Within DFT-r2SCAN, Mo$_6$O$_{12}$Pb (R$\bar{3}$) is found to have a unit cell volume (hexagonal axes, 57 atoms) of 731.9 Å³.